Simulation summary

1. rubidium thallium molybdenum chloride RbTl2MoCl8 (P2/m): r2SCAN+U+rVV10 centroid of the occupied Mo 4d PDOS (E_VBM = 0) -3.24 eV, chlorine 3p occupation number per atom 5.4, centroid of the occupied Cl 3p PDOS (E_VBM = 0) -2.72 eV
2. barium tantalum sulfide BaTaS3 (P63/mmc): PBEsol with spin–orbit coupling ⟨v_F²⟩^(1/2) 0.45 ×10⁶ m/s, logarithmic average phonon frequency ω_log 14 meV, Allen–Dynes root-mean-square phonon frequency ω2 18 meV, product λ⟨ω²⟩ of electron-phonon coupling strength and mean-square phonon energy 160 meV², λ-weighted median phonon energy 16 meV, phonon cutoff energy 50 meV
3. copper silicide Cu4Si (I4/m): r2SCAN plasma frequency along the a axis 7.7 eV, ħω_p,c 7.3 eV
4. Na2MgGeS4 (I-4): r2SCAN closest Ge–S contact distance 2.22 angstrom, closest Mg–S contact distance 2.43 angstrom, closest Na–S contact distance 2.71 angstrom
5. KYSiS4 (P21): HSE06 atomic volume 25 Å³ per atom
6. RhSn2/ZnO (000-1): r2SCAN with HSE06 band edges (remark: this method failed its lab check) Schottky barrier Φn 0.32 eV, Schottky barrier Φp 2.18 eV
7. SnZrCl6 (R-3), neutral Sn-on-Zr antisite, 32-atom cell: HSE06 calculated maximum bandgap in the neighbourhood of the Fermi energy 2.433 eV, calculated HOMO-LUMO energy gap ΔEHL 2.433 eV
8. intermetallic LaAl6 (P4/nbm): r2SCAN colour parameter L* 85, a* (CIELAB colour) -1, CIE b* -6, CIE 1976 a,b chroma 6
9. intermetallic Cu2Al3 (P-3m1): r2SCAN electron-phonon resistivity at 300 K 7 μΩ-cm
10. amorphous C65H21Si14 at 1.864 g/cm³: r2SCAN+rVV10 (remark: a learned potential made the glass; this method failed its lab check; its conductivities tend to be low) kAF (T = 300 K) 0.858 W m⁻¹ K⁻¹, thermal diffusivity a (T = 300 K) 0.534 mm²/s
11. Ca2(OH)2BrCl (P3m1): r2SCAN hole eff. mass (ab plane) 1.4 mₑ
12. Sc2NO (R-3m): PBEsol density of states within about 0.2 eV of the Fermi energy 0.268 states/eV per atom, average Fermi velocity 6.759 10⁵ m/s
13. Sr2CaPd6PtB2 (R-3m): r2SCAN ε′(633 nm) -1.7, ε″(633 nm) 17
14. intermetallic TiNi5 (C2/m): optB86b-vdW (remark: doubtful: it includes the strain energy of another functional's geometry) total energy with respect to the Cmmm structure 12.89 meV per atom
15. C12H16NiO2S8 (P-1): r2SCAN+rVV10 elastic constant C11 21.9 GPa, elastic constant C12 5.2 GPa, elastic constant C13 9.9 GPa, elastic constant C22 21.8 GPa, elastic constant C23 11.2 GPa, elastic constant C33 20.1 GPa
16. CaTb2S4 (Fd-3m): HSE06 (remark: 4f levels left out) calculated Eg (direct) 3.42 eV